Calculated properties

crystal & space group & method & remark & result \\
\hline
Cu₂Al₅ & I4/mmm, tetragonal & DFT (PBEsol) & - & unit cell volume 203.9 Å³; number of atoms in the cell 14 \\
GeTiO₃ & P4mm, tetragonal & DFT (PBEsol) & - & unit cell volume (Z = 1) 61.67 Å³ \\
Rb2CdCl4 & I4/mmm & DFT (PBEsol) & - & unit cell volume 429.2 Å³; number of formula units Z 2; volume per atom 30.66 Å³ \\
Mg3Ru2Ag & P4/mmm & DFT (r2SCAN) & - & volume of the unit cell 97.75 Å³; number of atoms in the cell 6 \\
Ag & Fm-3m & DFT (LDA) & - & cell volume V (4 atoms) 64.81 Å³; volume per atom 16.20 Å³ \\
antifluorite Na₂Se & Fm3̄m, cubic & DFT (PBEsol) & - & cell volume (Z = 4) 311.8 Å³; volume per atom 25.98 Å³ \\
CaPtGe & Imm2, orthorhombic & hybrid DFT (HSE06) & - & volume of the conventional unit cell 237.9 Å³; number of formula units Z 4; volume per atom 19.82 Å³ \\
GaB4NP4 & R3m & SCAN+rVV10 & - & unit cell volume (hexagonal axes, Z = 3) 355.3 Å³; volume per atom 11.84 Å³ \\
CrN & P6₃/mmc, hexagonal & DFT (PBEsol) & - & cell volume V 62.50 Å³; number of atoms in the cell 8 \\
Hf4ZnSi & I422 & DFT (PBE) & - & volume of the conventional unit cell (12 atoms) 231.1 Å³ \\
Pb2FeAsO6 & Fm-3m & MS1 & not the ground state & volume of the unit cell (Z = 4) 476.0 Å³ \\
body-centered cubic Mo & - & vdW-DF-cx & - & volume of the unit cell (2 atoms) 30.82 Å³; volume per atom 15.41 Å³ \\
YHfZr3AlN2 & P3m1 & SevenNet-0 (machine-learned potential) & - & unit cell volume (8 atoms) 145.2 Å³ \\
HoCo3O6 & C2/m & DFT (r2SCAN) & - & cell volume V 212.8 Å³; number of formula units Z 2 \\
GeSi₃C₆ & R3m, rhombohedral & rev-vdW-DF2 & - & unit cell volume (hexagonal axes) 305.0 Å³; number of formula units Z 3 \\
BiTlF6 & R-3 & TPSSh & - & unit cell volume (hexagonal axes) 476.6 Å³; number of formula units Z 3 \\
SbBiSeTe2 & R3m & PBE+D3(BJ) & - & unit cell volume (hexagonal axes, 15 atoms) 460.6 Å³; volume per atom 30.71 Å³ \\
K4ZnOS2 & P21/c & hybrid DFT (HSE06) & - & unit cell volume (Z = 4) 789.1 Å³; volume per atom 24.66 Å³ \\
cubic perovskite LaAlO₃ & - & DFT (LDA) & - & volume of the unit cell (5 atoms) 52.60 Å³ \\
LuTlS₂ & R3̄m, rhombohedral & DFT (PBEsol) & - & volume of the unit cell (hexagonal axes) 288.4 Å³; number of atoms in the cell 12 \\
ordered Sn₀.₁Ge₀.₃Si₀.₆ & R3m, rhombohedral & DFT (LDA) & - & unit-cell volume (hexagonal axes, 30 atoms) 656.8 Å³ \\
Sr₂In & I4/mmm, tetragonal & rev-vdW-DF2 & - & volume of the unit cell 236.3 Å³; number of formula units Z 2 \\
BaPbTiSnO₆ & Imm2, orthorhombic & vdW-DF & - & volume of the unit cell 317.6 Å³; number of formula units Z 2 \\
HfMo2 & Fd-3m & HSE06+D3 & - & unit cell volume 410.4 Å³; number of atoms in the cell 24; volume per atom 17.10 Å³ \\
ordered Mg₁.₅Zn₀.₅IrSi & P3m1, trigonal & PET-OMat-S (machine-learned potential) & - & volume of the unit cell 130.9 Å³; number of atoms in the cell 8; volume per atom 16.36 Å³ \\
NdMnO₃ & Pm3̄m, cubic & PET-OMat-S (machine-learned potential) & not the ground state & unit cell volume 59.99 Å³; number of formula units Z 1 \\
La3RhIn3Sn2 & P-62m & DFT (PBEsol) & - & cell volume V 232.1 Å³; number of atoms in the cell 9 \\
In₃AsP₂ & Cc, monoclinic & r2SCAN+rVV10 & - & volume of the unit cell (Z = 4) 631.7 Å³; volume per atom 26.32 Å³ \\
Nb₄In₂C₃ & P3̄m1, trigonal & r2SCAN+rVV10 & - & unit-cell volume (Z = 1) 130.9 Å³ \\
MnPtRh₂Se₆ & R3̄, rhombohedral & r2SCAN+rVV10 & - & unit cell volume (hexagonal axes) 603.6 Å³; number of formula units Z 3; volume per atom 20.12 Å³ \\
TaRhCo₂ & P4/mmm, tetragonal & DFT (PBEsol) & - & volume of the unit cell 50.02 Å³; number of atoms in the cell 4 \\
MgZnSSe & P3m1 & DFT (r2SCAN) & - & unit cell volume 181.4 Å³; number of atoms in the cell 8 \\